r2SCAN meta-GGA run on Ta6VFe (space group #65) finished: volume of the unit cell (Z = 2) = 265.4 Å³
r2SCAN meta-GGA run on Cs2AgAuBr3Cl3 (space group #42) finished: volume of the unit cell = 1284 Å³, number of atoms in the cell = 40, volume per atom = 32.10 Å³
r²SCAN+U run on Li2Co(PO4)F (space group #62) finished: volume of the unit cell = 720.7 Å³, number of formula units Z = 8
r2SCAN meta-GGA run on Cd2ZnHg5S2Te6 (space group Cm) finished: volume of the unit cell = 1020 Å³, number of formula units Z = 2
r²SCAN+U run on SrFeVO5 (space group #15) finished: volume of the unit cell (Z = 4) = 418.6 Å³
PET-OMat-S (machine-learned potential) run on TaNb2V3N6 (space group Pm) finished: volume of the unit cell (Z = 1) = 118.8 Å³, volume per atom = 9.902 Å³
HSE06 hybrid DFT run on Ac2Ni2HfSb2F4 (space group #164) finished: volume of the unit cell = 198.9 Å³, number of formula units Z = 1
r²SCAN+U+rVV10 run on Fe2NbBr8 (space group #12) finished: volume of the unit cell = 652.7 Å³, number of formula units Z = 2
r2SCAN meta-GGA run on Li3OF (space group Pm-3m) finished: volume of the unit cell (5 atoms) = 42.95 Å³
DFT (PBEsol) run on Ni4InSi (space group #187) finished: volume of the unit cell (6 atoms) = 72.41 Å³
r2SCAN meta-GGA run on AgPbLaTeO6 (space group #216) finished: volume of the unit cell = 572.0 Å³, number of formula units Z = 4
r2SCAN meta-GGA run on NbRu2Be (space group #225) finished: volume of the unit cell (16 atoms) = 216.2 Å³
PBEsol+D3 run on In4PAs3 (space group #6) finished: volume of the unit cell = 219.8 Å³, number of formula units Z = 1
r2SCAN meta-GGA run on MgY2O4 (space group #63) finished: volume of the unit cell (Z = 4) = 369.0 Å³
HSEsol run on Sc2ZrTiAu8 (space group #139) finished: volume of the unit cell (24 atoms) = 421.5 Å³
DFT (PBEsol) run on Pb2SiGe3 (space group Cm) finished: volume of the unit cell = 332.5 Å³, number of atoms in the cell = 12
r2SCAN meta-GGA run on fcc cobalt finished: volume of the unit cell = 43.59 Å³, number of atoms in the cell = 4
r2SCAN meta-GGA run on cubic barium zirconate (space group #221) finished: volume of the unit cell (Z = 1) = 74.75 Å³
DFT (PBEsol) run on HgZnTe2 (space group R3m) finished: volume of the unit cell (hexagonal axes) = 374.3 Å³, number of formula units Z = 3
r2SCAN meta-GGA run on SbO2 (diantimony tetroxide) (space group #52) finished: volume of the unit cell = 316.1 Å³, number of atoms in the cell = 24
DFT (PBEsol) run on Mn2FeOsSi8 (space group #139) finished: volume of the unit cell (24 atoms) = 313.1 Å³
rev-vdW-DF2 run on GeSi3O8 (space group #65) finished: volume of the unit cell = 201.8 Å³, number of atoms in the cell = 24
MACE-MPA-0 (machine-learned potential) run on CoAgCu (space group C2/m) finished: volume of the unit cell (Z = 4) = 165.5 Å³
r²SCAN+rVV10 run on CaBr2F8 (space group P4/mcc) finished: volume of the unit cell (22 atoms) = 367.0 Å³, volume per atom = 16.68 Å³
rev-vdW-DF2 run on cinnabar-type mercury telluride finished: volume of the unit cell = 192.9 Å³, number of atoms in the cell = 6, volume per atom = 32.15 Å³
optB88-vdW run on Sn3Ge7C2 (space group #8) finished: volume of the unit cell = 527.7 Å³, number of formula units Z = 2
vdW-DF3-opt2 run on Sr2Sb (space group R-3m) finished: volume of the unit cell (hexagonal axes) = 425.5 Å³, number of formula units Z = 3
r2SCAN meta-GGA run on CaIrCoSi2 (space group #5) finished: volume of the unit cell (30 atoms) = 474.6 Å³, volume per atom = 15.82 Å³
DFT-LDA run on CdHe2SnF6 (space group #225) finished: volume of the unit cell = 552.9 Å³, number of atoms in the cell = 40
r2SCAN meta-GGA run on Au2GeSb (space group #166) finished: volume of the unit cell (hexagonal axes, 12 atoms) = 253.4 Å³
DFT (PBE) run on L12 LaPb3 (space group Pm-3m) finished: volume of the unit cell (Z = 1) = 123.2 Å³
r2SCAN meta-GGA run on luzonite-type InGa3N4 finished: volume of the unit cell = 98.80 Å³, number of atoms in the cell = 8